Q: What does DFT-r2SCAN give for orthorhombic YW3B4 (Pmm2, #25)?
A: The unscreened Drude ħω_p is 3.12 eV, the smallest principal Drude plasma energy ħω_p is 2.55 eV, the lowest plasmon energy is 21.58 eV, the solar absorptance of an opaque sample is 45 %, the daylight transmittance of a 10 nm film is 17 % and the width of the energy range where the principal components of Re ε differ in sign is 0.00 eV.

Q: What does DFT-r2SCAN give for tetragonal CaLaIn2 (P4/mmm, #123)?
A: The unscreened Drude ħω_p is 4.09 eV, the smallest principal Drude plasma energy ħω_p is 3.76 eV, the lowest plasmon energy is 10.15 eV, the localized surface plasmon resonance quality factor −ε_1/ε_2 at 633 nm is 0.30, the solar absorptance of an opaque sample is 39 % and the daylight transmittance of a 10 nm film is 22 %.

Task: estimate the DFT-r2SCAN result for Ag3Ga (Pmmn).
Answer: unscreened Drude ħω_p 7.67 eV, smallest principal Drude plasma energy ħω_p 7.24 eV, localized surface plasmon resonance quality factor −ε_1/ε_2 at 633 nm 1.7, solar absorptance of an opaque sample 21 %, daylight transmittance of a 10 nm film 37 % and width of the energy range where the principal components of Re ε differ in sign 0.00 eV

Task: estimate the DFT-r2SCAN result for LaScZn2Al2 (P-3m1).
Answer: unscreened Drude ħω_p 3.85 eV, smallest principal Drude plasma energy ħω_p 2.39 eV, lowest plasmon energy 13.09 eV, solar absorptance of an opaque sample 46 %, daylight transmittance of a 10 nm film 26 % and width of the energy range where the principal components of Re ε differ in sign 0.00 eV

Q: What does DFT-r2SCAN give for monoclinic La3Y2NbN6 (C2/m, #12)?
A: The unscreened Drude ħω_p is 4.06 eV, the smallest principal Drude plasma energy ħω_p is 3.96 eV, the lowest plasmon energy is 1.59 eV, the transparency window width above the plasmon energy is 0.00 eV, the solar absorptance of an opaque sample is 59 % and the daylight transmittance of a 10 nm film is 66 %.

Q: What does DFT-r2SCAN give for orthorhombic LaNi2Al3 (Cmcm, #63)?
A: The unscreened Drude ħω_p is 3.34 eV, the smallest principal Drude plasma energy ħω_p is 3.01 eV, the lowest plasmon energy is 14.57 eV, the solar absorptance of an opaque sample is 45 %, the daylight transmittance of a 10 nm film is 22 % and the width of the energy range where the principal components of Re ε differ in sign is 0.00 eV.

Q: What does r²SCAN+U give for cubic Mn2Pt2O7 (Fd-3m, #227)?
A: The unscreened Drude ħω_p is 1.58 eV, the solar absorptance of an opaque sample is 74 %, the daylight transmittance of a 10 nm film is 74 % and the average interband dielectric loss factor ε″ over the 800–2500 nm band is 10.

Task: estimate the DFT-r2SCAN result for monoclinic Sc3GeTe2 (C2/c, #15).
Answer: unscreened Drude ħω_p 3.26 eV, smallest principal Drude plasma energy ħω_p 2.92 eV, lowest plasmon energy 0.89 eV, transparency window width above the plasmon energy 0.00 eV, solar absorptance of an opaque sample 60 % and daylight transmittance of a 10 nm film 36 %

Task: estimate the DFT-r2SCAN result for W3Al2GeSi3 (C2).
Answer: unscreened Drude ħω_p 2.85 eV, smallest principal Drude plasma energy ħω_p 2.33 eV, lowest plasmon energy 21.37 eV, solar absorptance of an opaque sample 55 %, daylight transmittance of a 10 nm film 21 % and width of the energy range where the principal components of Re ε differ in sign 0.00 eV

Task: estimate the DFT-r2SCAN result for orthorhombic SrNi6Sn6 (Immm, #71).
Answer: unscreened Drude ħω_p 3.16 eV, smallest principal Drude plasma energy ħω_p 2.49 eV, lowest plasmon energy 15.04 eV, solar absorptance of an opaque sample 46 %, daylight transmittance of a 10 nm film 26 % and width of the energy range where the principal components of Re ε differ in sign 0.00 eV

Q: What does DFT-r2SCAN give for orthorhombic Sr8In2Al (Immm, #71)?
A: The unscreened Drude ħω_p is 1.48 eV, the smallest principal Drude plasma energy ħω_p is 1.13 eV, the lowest plasmon energy is 9.31 eV, the localized surface plasmon resonance quality factor −ε_1/ε_2 at 633 nm is 0.26, the solar absorptance of an opaque sample is 47 % and the daylight transmittance of a 10 nm film is 38 %.

Task: estimate the DFT-r2SCAN result for tetragonal ScPd14Au (P4/mmm, #123).
Answer: unscreened Drude ħω_p 4.74 eV, smallest principal Drude plasma energy ħω_p 4.23 eV, lowest plasmon energy 8.09 eV, localized surface plasmon resonance quality factor −ε_1/ε_2 at 633 nm 0.69, solar absorptance of an opaque sample 29 % and daylight transmittance of a 10 nm film 24 %

Task: estimate the DFT-r2SCAN result for monoclinic Ti2Pd6Pt (C2/m, #12).
Answer: unscreened Drude ħω_p 3.05 eV, smallest principal Drude plasma energy ħω_p 2.69 eV, lowest plasmon energy 9.08 eV, solar absorptance of an opaque sample 37 %, daylight transmittance of a 10 nm film 9 % and width of the energy range where the principal components of Re ε differ in sign 0.00 eV

Task: estimate the DFT-r2SCAN result for tetragonal Sr2NiCu3Ge4 (P-4m2, #115).
Answer: unscreened Drude ħω_p 5.25 eV, smallest principal Drude plasma energy ħω_p 2.78 eV, lowest plasmon energy 13.69 eV, localized surface plasmon resonance quality factor −ε_1/ε_2 at 633 nm 0.92, solar absorptance of an opaque sample 35 % and daylight transmittance of a 10 nm film 46 %

Q: What does DFT-r2SCAN give for orthorhombic La2CuAl (Imm2, #44)?
A: The unscreened Drude ħω_p is 4.03 eV, the smallest principal Drude plasma energy ħω_p is 3.54 eV, the lowest plasmon energy is 11.54 eV, the localized surface plasmon resonance quality factor −ε_1/ε_2 at 633 nm is 0.35, the solar absorptance of an opaque sample is 36 % and the daylight transmittance of a 10 nm film is 24 %.

Q: What does DFT-r2SCAN give for tetragonal Sc3Ru2Ir (P4/mmm, #123)?
A: The unscreened Drude ħω_p is 6.56 eV, the lowest plasmon energy is 11.49 eV, the solar absorptance of an opaque sample is 40 %, the daylight transmittance of a 10 nm film is 37 %, the width of the energy range where the principal components of Re ε differ in sign is 0.00 eV and the average interband dielectric loss factor ε″ over the 800–2500 nm band is 20.

Task: estimate the DFT-r2SCAN result for monoclinic PtIn2 (C2/m, #12).
Answer: unscreened Drude ħω_p 5.44 eV, smallest principal Drude plasma energy ħω_p 4.49 eV, lowest plasmon energy 12.65 eV, localized surface plasmon resonance quality factor −ε_1/ε_2 at 633 nm 0.23, solar absorptance of an opaque sample 35 % and daylight transmittance of a 10 nm film 22 %

Q: What does DFT-r2SCAN give for Sc3RhGa2AlGe2 (Amm2)?
A: The unscreened Drude ħω_p is 2.77 eV, the smallest principal Drude plasma energy ħω_p is 2.69 eV, the lowest plasmon energy is 16.10 eV, the solar absorptance of an opaque sample is 51 %, the daylight transmittance of a 10 nm film is 22 % and the width of the energy range where the principal components of Re ε differ in sign is 0.00 eV.

Task: estimate the DFT-r2SCAN result for monoclinic ordered ScGe0.5Si0.5 (P21/m, #11).
Answer: unscreened Drude ħω_p 3.88 eV, smallest principal Drude plasma energy ħω_p 2.16 eV, lowest plasmon energy 16.20 eV, solar absorptance of an opaque sample 51 %, daylight transmittance of a 10 nm film 32 % and width of the energy range where the principal components of Re ε differ in sign 0.31 eV

Q: What does r²SCAN+rVV10 give for RhAu2Bi8 (C2/m)?
A: The unscreened Drude ħω_p is 3.51 eV, the smallest principal Drude plasma energy ħω_p is 3.26 eV, the lowest plasmon energy is 12.56 eV, the localized surface plasmon resonance quality factor −ε_1/ε_2 at 633 nm is 0.22, the solar absorptance of an opaque sample is 34 % and the daylight transmittance of a 10 nm film is 16 %.

Q: What does DFT-r2SCAN give for tetragonal SrY2Ag3 (P4/mmm, #123)?
A: The unscreened Drude ħω_p is 4.61 eV, the smallest principal Drude plasma energy ħω_p is 3.58 eV, the lowest plasmon energy is 11.07 eV, the localized surface plasmon resonance quality factor −ε_1/ε_2 at 633 nm is 0.64, the solar absorptance of an opaque sample is 39 % and the daylight transmittance of a 10 nm film is 54 %.

Q: What does DFT-r2SCAN give for hexagonal Li4Ba (P63/mmc, #194)?
A: The unscreened Drude ħω_p is 2.65 eV, the smallest principal Drude plasma energy ħω_p is 2.40 eV, the lowest plasmon energy is 6.05 eV, the localized surface plasmon resonance quality factor −ε_1/ε_2 at 633 nm is 2.5, the solar absorptance of an opaque sample is 19 % and the daylight transmittance of a 10 nm film is 63 %.

Task: estimate the DFT-r2SCAN result for orthorhombic Ca2Pd3Ga5 (Ibam, #72).
Answer: unscreened Drude ħω_p 3.70 eV, smallest principal Drude plasma energy ħω_p 3.41 eV, lowest plasmon energy 12.67 eV, localized surface plasmon resonance quality factor −ε_1/ε_2 at 633 nm 0.77, solar absorptance of an opaque sample 35 % and daylight transmittance of a 10 nm film 35 %

Task: estimate the DFT-r2SCAN result for monoclinic Y3Ir7Si4 (C2/m, #12).
Answer: unscreened Drude ħω_p 2.64 eV, smallest principal Drude plasma energy ħω_p 1.80 eV, lowest plasmon energy 20.43 eV, solar absorptance of an opaque sample 45 %, daylight transmittance of a 10 nm film 24 % and width of the energy range where the principal components of Re ε differ in sign 0.00 eV

Q: What does DFT-r2SCAN give for orthorhombic Zr4ZnO2 (Cmcm, #63)?
A: The unscreened Drude ħω_p is 2.96 eV, the smallest principal Drude plasma energy ħω_p is 2.49 eV, the lowest plasmon energy is 15.08 eV, the localized surface plasmon resonance quality factor −ε_1/ε_2 at 633 nm is 0.00, the solar absorptance of an opaque sample is 43 % and the daylight transmittance of a 10 nm film is 25 %.

Task: estimate the r²SCAN+rVV10 result for orthorhombic PdBiSb (Pmn21, #31).
Answer: unscreened Drude ħω_p 5.09 eV, smallest principal Drude plasma energy ħω_p 4.70 eV, lowest plasmon energy 15.82 eV, localized surface plasmon resonance quality factor −ε_1/ε_2 at 633 nm 0.20, solar absorptance of an opaque sample 35 % and daylight transmittance of a 10 nm film 15 %

Task: estimate the DFT-r2SCAN result for Ca2Pt2Cd (Immm).
Answer: unscreened Drude ħω_p 5.05 eV, smallest principal Drude plasma energy ħω_p 4.22 eV, lowest plasmon energy 10.22 eV, solar absorptance of an opaque sample 45 %, daylight transmittance of a 10 nm film 35 % and width of the energy range where the principal components of Re ε differ in sign 0.00 eV

Task: estimate the DFT-r2SCAN result for cubic AgCo5S8 (F-43m, #216).
Answer: unscreened Drude ħω_p 1.73 eV, lowest plasmon energy 22.22 eV, solar absorptance of an opaque sample 58 %, daylight transmittance of a 10 nm film 32 % and average interband dielectric loss factor ε″ over the 800–2500 nm band 15

Q: What does DFT-r2SCAN give for tetragonal Nb2MoRu5B2 (P4/mbm, #127)?
A: The unscreened Drude ħω_p is 3.52 eV, the smallest principal Drude plasma energy ħω_p is 1.28 eV, the solar absorptance of an opaque sample is 42 %, the daylight transmittance of a 10 nm film is 10 %, the width of the energy range where the principal components of Re ε differ in sign is 0.53 eV and the average interband dielectric loss factor ε″ over the 800–2500 nm band is 18.

Task: estimate the DFT-r2SCAN result for LaPt2Zn (Pmmn).
Answer: unscreened Drude ħω_p 4.50 eV, smallest principal Drude plasma energy ħω_p 1.89 eV, lowest plasmon energy 11.68 eV, localized surface plasmon resonance quality factor −ε_1/ε_2 at 633 nm 0.15, solar absorptance of an opaque sample 42 % and daylight transmittance of a 10 nm film 24 %

Task: estimate the DFT-r2SCAN result for hexagonal Zr7Co3 (P63mc, #186).
Answer: unscreened Drude ħω_p 1.69 eV, lowest plasmon energy 16.73 eV, localized surface plasmon resonance quality factor −ε_1/ε_2 at 633 nm 0.08, solar absorptance of an opaque sample 37 %, daylight transmittance of a 10 nm film 18 % and width of the energy range where the principal components of Re ε differ in sign 0.00 eV

Q: What does r²SCAN+rVV10 give for Ba4BiAs2 (I-42d)?
A: The unscreened Drude ħω_p is 1.47 eV, the smallest principal Drude plasma energy ħω_p is 1.40 eV, the lowest plasmon energy is 10.19 eV, the solar absorptance of an opaque sample is 71 %, the daylight transmittance of a 10 nm film is 46 % and the width of the energy range where the principal components of Re ε differ in sign is 0.00 eV.